Task: estimate the r²SCAN result for Li4CuPu3Se8 (C2/m, No. 12).
Answer: partial DOS of Cu 3d states at EF per eV and Cu atom 0.018, partial DOS of Pu 6d states at EF per eV and Pu atom 0.040, partial DOS of Pu 5f states at EF per eV and Pu atom 2.31 and partial DOS of Se 4p states at EF per eV and Se atom 0.038

Q: What does r²SCAN give for Ca3Cu2Zn4 (C2/m, No. 12)?
A: The partial DOS of Ca 3d states at EF per eV and Ca atom is 0.59, the partial DOS of Cu 3d states at EF per eV and Cu atom is 0.068 and the partial DOS of Zn 3d states at EF per eV and Zn atom is 0.006.

Task: estimate the r2SCAN+rVV10 result for FrPtP (P21/c, No. 14).
Answer: partial DOS of Pt 5d states at EF per eV and Pt atom 0.16 and partial DOS of P 3p states at EF per eV and P atom 0.30

Task: estimate the r²SCAN result for NbRh3 (Pm-3m).
Answer: partial DOS of Nb 4d states at EF per eV and Nb atom 0.25 and partial DOS of Rh 4d states at EF per eV and Rh atom 0.52

Q: What does r²SCAN give for AgAl (Pmmn, No. 59)?
A: The partial DOS of Ag 4d states at EF per eV and Ag atom is 0.047 and the partial DOS of Al 3p states at EF per eV and Al atom is 0.22.

Q: What does r²SCAN give for V2WMo3 (Cmmm)?
A: The partial DOS of V 3d states at EF per eV and V atom is 0.51, the partial DOS of W 5d states at EF per eV and W atom is 0.26 and the partial DOS of Mo 4d states at EF per eV and Mo atom is 0.33.

Task: estimate the r2SCAN+rVV10 result for KTh2Se6 (Immm, No. 71).
Answer: partial DOS of Th 6d states at EF per eV and Th atom 0.009, partial DOS of Th 5f states at EF per eV and Th atom 0.022 and partial DOS of Se 4p states at EF per eV and Se atom 0.10

Q: What does r²SCAN give for Cr3NbS8 (R-3m, No. 166)?
A: The partial DOS of Cr 3d states at EF per eV and Cr atom is 0.69, the partial DOS of Nb 4d states at EF per eV and Nb atom is 0.13 and the partial DOS of S 3p states at EF per eV and S atom is 0.52.

Q: What does r²SCAN give for Pd6Cu2Zn (C2/m, No. 12)?
A: The partial DOS of Pd 4d states at EF per eV and Pd atom is 0.82, the partial DOS of Cu 3d states at EF per eV and Cu atom is 0.25 and the partial DOS of Zn 3d states at EF per eV and Zn atom is 0.006.

Task: estimate the r²SCAN result for MgFe2Rh4Al (P4/mmm).
Answer: partial DOS of Fe 3d states at EF per eV and Fe atom 0.043, partial DOS of Rh 4d states at EF per eV and Rh atom 0.073 and partial DOS of Al 3p states at EF per eV and Al atom 0.12

Q: What does r²SCAN give for La5CdSi2 (I4/mcm)?
A: The partial DOS of La 5d states at EF per eV and La atom is 1.05, the partial DOS of La 4f states at EF per eV and La atom is 0.090, the partial DOS of Cd 4d states at EF per eV and Cd atom is 0.016 and the partial DOS of Si 3p states at EF per eV and Si atom is 0.25.

Q: What does r2SCAN+rVV10 give for K3Tl2PaSe6 (C2/m)?
A: The partial DOS of Tl 6s states at EF per eV and Tl atom is 0.44, the partial DOS of Tl 6p states at EF per eV and Tl atom is 0.015, the partial DOS of Pa 6d states at EF per eV and Pa atom is 0.28, the partial DOS of Pa 5f states at EF per eV and Pa atom is 0.34 and the partial DOS of Se 4p states at EF per eV and Se atom is 0.21.

Task: estimate the r²SCAN result for CuMg3Sn2S8 (Imm2, No. 44).
Answer: partial DOS of Cu 3d states at EF per eV and Cu atom 1.43, partial DOS of Sn 5s states at EF per eV and Sn atom 0.009, partial DOS of Sn 5p states at EF per eV and Sn atom 0.015 and partial DOS of S 3p states at EF per eV and S atom 0.42

Q: What does r²SCAN give for BaSrAg2Zn2 (P-3m1)?
A: The partial DOS of Ba 5d states at EF per eV and Ba atom is 0.87, the partial DOS of Sr 4d states at EF per eV and Sr atom is 0.71, the partial DOS of Ag 4d states at EF per eV and Ag atom is 0.029 and the partial DOS of Zn 3d states at EF per eV and Zn atom is 0.004.

Q: What does r²SCAN give for CaLaPtZn (Amm2, No. 38)?
A: The partial DOS of Ca 3d states at EF per eV and Ca atom is 0.40, the partial DOS of La 5d states at EF per eV and La atom is 0.91, the partial DOS of La 4f states at EF per eV and La atom is 0.081, the partial DOS of Pt 5d states at EF per eV and Pt atom is 0.089 and the partial DOS of Zn 3d states at EF per eV and Zn atom is 0.006.

Task: estimate the r²SCAN result for ThBe13 (Fm-3c, No. 226).
Answer: partial DOS of Th 6d states at EF per eV and Th atom 0.51 and partial DOS of Th 5f states at EF per eV and Th atom 0.14

Q: What does r²SCAN give for ScZr4Se8 (R-3m, No. 166)?
A: The partial DOS of Sc 3d states at EF per eV and Sc atom is 0.54, the partial DOS of Zr 4d states at EF per eV and Zr atom is 0.85 and the partial DOS of Se 4p states at EF per eV and Se atom is 0.098.

Q: What does r2SCAN+rVV10 give for Y6FeBi2 (P-62m, No. 189)?
A: The partial DOS of Y 4d states at EF per eV and Y atom is 0.72, the partial DOS of Fe 3d states at EF per eV and Fe atom is 0.53, the partial DOS of Bi 6s states at EF per eV and Bi atom is 0.008 and the partial DOS of Bi 6p states at EF per eV and Bi atom is 0.085.

Task: estimate the r²SCAN result for PtCu2Au3 (C2/m).
Answer: partial DOS of Pt 5d states at EF per eV and Pt atom 0.34, partial DOS of Cu 3d states at EF per eV and Cu atom 0.13 and partial DOS of Au 5d states at EF per eV and Au atom 0.085

Q: What does r²SCAN give for Ca2PtAg (P21/m, No. 11)?
A: The partial DOS of Ca 3d states at EF per eV and Ca atom is 0.27, the partial DOS of Pt 5d states at EF per eV and Pt atom is 0.10 and the partial DOS of Ag 4d states at EF per eV and Ag atom is 0.021.

Q: What does r²SCAN give for CaY2InN (P4/mmm)?
A: The partial DOS of Ca 3d states at EF per eV and Ca atom is 0.057, the partial DOS of Y 4d states at EF per eV and Y atom is 0.14, the partial DOS of In 5s states at EF per eV and In atom is 0.002, the partial DOS of In 5p states at EF per eV and In atom is 0.052 and the partial DOS of N 2p states at EF per eV and N atom is 0.004.

Task: estimate the r2SCAN+rVV10 result for Ca2N (P-3m1, No. 164).
Answer: partial DOS of Ca 3d states at EF per eV and Ca atom 0.17 and partial DOS of N 2p states at EF per eV and N atom 0.094

Task: estimate the r²SCAN result for Zr3CoSi2 (Pnma, No. 62).
Answer: partial DOS of Zr 4d states at EF per eV and Zr atom 0.67, partial DOS of Co 3d states at EF per eV and Co atom 0.71 and partial DOS of Si 3p states at EF per eV and Si atom 0.15

Task: estimate the r²SCAN result for IrCuIn2 (Amm2, No. 38).
Answer: partial DOS of Ir 5d states at EF per eV and Ir atom 0.71, partial DOS of Cu 3d states at EF per eV and Cu atom 0.096, partial DOS of In 5s states at EF per eV and In atom 0.097 and partial DOS of In 5p states at EF per eV and In atom 0.28